Computed values

1. Zr2RuO6 in P1: r2SCAN mass density 6.10 g/cm3, cohesive energy (E$_{coh}$) 6.66 eV atom⁻¹
2. amorphous 37.9La$_2$O$_3$–49.7SiO$_2$–12.4BaO (mol%): r²SCAN+rVV10 (remark: a learned potential made the glass) ρ 5.131 g/cm3, Young's modulus of elasticity 72.360 GPa, average cation coordination 6.070, bond length (mean) 2.335 Å, energy of formation ΔE$_f$ -3.489 eV atom⁻¹
3. amorphous 79.5SiO$_2$–16.3Al$_2$O$_3$–4.2P$_2$O$_5$ (mol%): r²SCAN+rVV10 (remark: a learned potential made the glass) ρ 2.307 g/cm3, Young's modulus of elasticity 68.892 GPa, average cation coordination 4.019, bond length (mean) 1.649 Å, energy of formation ΔE$_f$ -2.943 eV atom⁻¹
4. In$_3$ZnPd$_2$Rh$_2$ in Pn-3m: r²SCAN+rVV10 mass density 10.78 g/cm3, signed distance to the hull of all other phases (positive above) 52 meV atom⁻¹, cohesive energy (E$_{coh}$) 4.28 eV atom⁻¹, Fermi-level density of states 0.57 per eV per atom
5. Pd$_2$Li in R-3m: r2SCAN mass density 8.59 g/cm3, signed distance to the hull of all other phases (positive above) 85 meV atom⁻¹, cohesive energy (E$_{coh}$) 3.51 eV atom⁻¹, Fermi-level density of states 0.56 per eV per atom
6. MgAg$_2$SiTe$_4$ in I-42m: r2SCAN mass density 5.16 g/cm3, signed distance to the hull of all other phases (positive above) 18 meV atom⁻¹, cohesive energy (E$_{coh}$) 2.98 eV atom⁻¹
7. La2ZrIr3Ge4 in P-4m2: r2SCAN mass density 10.3 g/cm3
8. IrN$_3$F$_2$ in Fdd2: r²SCAN+rVV10 mass density 4.62 g/cm3, signed distance to the hull of all other phases (positive above) 55 meV atom⁻¹, cohesive energy (E$_{coh}$) 4.64 eV atom⁻¹
9. NaDyO2 in I41/amd: r2SCAN mass density 6.69 g/cm3, signed distance to the hull of all other phases (positive above) -120 meV atom⁻¹
10. Zr3TiBe2B6 in P6/mmm: r2SCAN mass density 5.32 g/cm3, signed distance to the hull of all other phases (positive above) 31 meV atom⁻¹, cohesive energy (E$_{coh}$) 6.39 eV atom⁻¹, Fermi-level density of states 0.24 per eV per atom
11. a-As$_{32}$Sb$_{18}$Te$_{32}$Se$_{18}$: r²SCAN+rVV10 (remark: a learned potential made the glass) ρ 5.362 g/cm3, Young's modulus of elasticity 20.8 GPa, average coordination number Z 2.57, bond length (mean) 2.654 Å, energy of formation ΔE$_f$ 0.0234 eV atom⁻¹
12. K3MnO4 in P213: r²SCAN+U mass density 2.84 g/cm3; vs observed: K3MnO4 (phase not stated): density 2.78 g/cm³
13. HgZn$_2$SeTe$_2$ in Cm: HSE06 mass density 6.379 g/cm3, average nearest-neighbor distance 2.579 Å, lattice parameter along the a axis 14.38 Å, lattice constant b 4.330 Å, c-axis lattice parameter 6.138 Å, β (conventional cell) 115.0 degrees
14. BiAuPd$_4$Mg$_2$ in R-3m: r2SCAN (remark: elastically unstable) mass density 10.7 g/cm3
15. RuSnNi$_2$O$_6$ in Pmn2$_1$: r²SCAN+U+rVV10 mass density 6.91 g/cm3, signed distance to the hull of all other phases (positive above) 56 meV atom⁻¹, Fermi-level density of states 0.14 per eV per atom
16. fcc Zr: r2SCAN mass density 6.49 g/cm3, signed distance to the hull of all other phases (positive above) 70 meV atom⁻¹, cohesive energy (E$_{coh}$) 5.62 eV atom⁻¹, Fermi-level density of states 1.43 per eV per atom; vs observed: Zr (P63/mmc): density 6490 kg/m³ (343 K); Zr (hexagonal, P63/mmc): cohesive energy 6.25 eV per atom
17. ordered Sr$_{2.5}$Ca$_{0.5}$Li$_2$ in P4/mmm: r2SCAN mass density 2.049 g/cm3, average nearest-neighbor distance 3.717 Å, lattice parameter along the a axis 4.287 Å, c-axis lattice parameter 22.31 Å, average Li-site bond length (8 nearest neighbors) 3.692 Å
18. In$_5$Ag in P-62m: r2SCAN mass density 7.686 g/cm3, average nearest-neighbor distance 3.189 Å, lattice parameter along the a axis 5.612 Å, c-axis lattice parameter 5.401 Å, average In-site bond length (12 nearest neighbors) 3.267 Å
19. Ca5P9 in Fdd2: r2SCAN mass density 2.61 g/cm3
20. IrSrO$_3$ in R-3c: r2SCAN mass density 8.87 g/cm3
21. scheelite-type VHoO$_4$: PBEsol mass density 6.76 g/cm3, signed distance to the hull of all other phases (positive above) 25 meV atom⁻¹
22. Zn$_2$Fe$_2$C in P-3m1: r2SCAN mass density 7.53 g/cm3, signed distance to the hull of all other phases (positive above) 126 meV atom⁻¹, cohesive energy (E$_{coh}$) 3.87 eV atom⁻¹, Fermi-level density of states 0.25 per eV per atom
23. RuSF$_2$ in C2/m: r²SCAN+rVV10 mass density 4.73 g/cm3, signed distance to the hull of all other phases (positive above) 41 meV atom⁻¹, cohesive energy (E$_{coh}$) 4.34 eV atom⁻¹
24. Mn$_{19}$Co$_4$Se$_{14}$ in P-4m2: r2SCAN mass density 4.97 g/cm3, signed distance to the hull of all other phases (positive above) 63 meV atom⁻¹, cohesive energy (E$_{coh}$) 3.82 eV atom⁻¹, Fermi-level density of states 0.03 per eV per atom
25. amorphous In54Zn46 oxide: r²SCAN+rVV10 (remark: a learned potential made the glass) ρ 6.410 g/cm3, Young's modulus of elasticity 98.664 GPa, average cation coordination 4.925, bond length (mean) 2.091 Å, energy of formation ΔE$_f$ -1.669 eV atom⁻¹
26. amorphous Zr76Cu24: r2SCAN (remark: a learned potential made the glass) ρ 6.866 g/cm3, average coordination number Z 12.227, bond length (mean) 3.071 Å, energy of formation ΔE$_f$ 0.030 eV atom⁻¹
27. a-Al$_{0.73}$Y$_{0.17}$Sc$_{0.1}$O$_{0.814}$N$_{0.458}$: r²SCAN+rVV10 (remark: a learned potential made the glass) ρ 3.634 g/cm3, Young's modulus of elasticity 162.168 GPa, average cation coordination 4.698, bond length (mean) 1.987 Å, energy of formation ΔE$_f$ -2.646 eV atom⁻¹
28. MgHg$_2$Se$_2$Te in Immm: r2SCAN mass density 8.029 g/cm3, average nearest-neighbor distance 2.833 Å, lattice parameter along the a axis 4.019 Å, lattice constant b 5.981 Å, c-axis lattice parameter 12.23 Å, average Hg-site bond length (6 nearest neighbors) 2.938 Å
29. ZnHg$_2$Pb$_2$Se$_5$ in I-4m2: r2SCAN mass density 6.659 g/cm3, average nearest-neighbor distance 2.684 Å, lattice parameter along the a axis 4.393 Å, c-axis lattice parameter 32.98 Å, average Pb-site bond length (4 nearest neighbors) 2.946 Å
30. ordered Ba$_{0.5}$Sr$_{0.5}$V$_2$MoO$_8$ in C2/m: PBEsol mass density 3.984 g/cm3, average nearest-neighbor distance 1.813 Å, lattice parameter along the a axis 16.73 Å, lattice constant b 5.538 Å, c-axis lattice parameter 9.597 Å, β (conventional cell) 124.7 degrees
31. VRhInO$_6$ in Cmcm: r2SCAN mass density 5.79 g/cm3, cohesive energy (E$_{coh}$) 5.05 eV atom⁻¹, Fermi-level density of states 0.132 per eV per atom
32. amorphous 80SiO$_2$–14.3Y$_2$O$_3$–5.7SrO (mol%): a learned potential ρ 3.103 g/cm3, atomic density (N) 69.934 atoms/nm³, mean coordination of the cations 4.739